Computed values

Compound; Symmetry; Case; Theory; Remark; Result
scandium zirconium arsenide ScZrAs; #129; -; r2SCAN; -; volume 20.2 Å³/atom
O6Si2V; #15; -; HSE06; -; "electronic permittivity 3.53; refractive index 1.88; birefringence 0.110; reflectance below the gap 0.093; electronic polarisability 11.2 Å³ per formula unit"
copper zirconium selenide Cu2ZrSe3; #12; temperature: 600, carriers: electrons, doping: 19; r2SCAN's bands with HSE06's correction to the gap (with spin-orbit coupling); -; theoretical band gap with spin-orbit coupling 0.96 eV
Ge5S2Se3; #139; -; AM05; without LO-TO splitting; highest zone-center phonon 213 cm-1
a-Bi0.39Al0.21W0.1Te0.3O1.8; -; -; r2SCAN+rVV10; a learned potential made the glass; "Cahill-Pohl minimum thermal conductivity at 300 K 0.58 W/(m K); Cahill-Pohl minimum thermal conductivity at high temperature 0.61 W/(m K); longitudinal speed of sound 3.20 km/s; transverse speed of sound 1.81 km/s"
Sc2AlCrO6; R3; -; r2SCAN+U; -; "quadrupole coupling size (Cr) 0.142 MHz; highest NQR line (Cr) 0.071 MHz"
barium gallium antimonide Ba3Ga2Sb4; #12; -; HSE06 + SOC; -; "undoped conductivity over relaxation time (300 K) 27 ×10¹⁸ per Ω m s; undoped conductivity over relaxation time (600 K) 29 ×10¹⁸ per Ω m s; undoped conductivity over relaxation time (900 K) 32 ×10¹⁸ per Ω m s"
lutetium zirconium carbide Lu2Zr11C12; #147; -; r2SCAN; -; volume 13.8 Å³/atom
AgLi2IrH6; P-3m1; -; r2SCAN; -; theoretical smallest direct gap 2.887 eV
BiGaTeO6; P312; -; r2SCAN+D3(BJ); -; "lowest optical phonon at the zone centre (negative if imaginary) 106.3 cm⁻¹; mean electronic relative permittivity 4.645; long-wavelength refractive index (mean over directions) 2.155; birefringence (extraordinary less ordinary index) 0.011"
TiNiCuAl; F-43m; -; HSE06; -; "density of states within about 0.2 eV of the Fermi level 0.301 states/eV per atom; mean Fermi velocity 4.687 10⁵ m/s"
cadmium mercury zinc sulfide CdHg2Zn3S6; #156; neutral S monovacancy (next to 1 Hg and 3 Zn), 48-atom simulation cell, with respect to the elemental phases; TM; doubtful: it includes the strain energy of another functional's geometry; formation energy 1.90 eV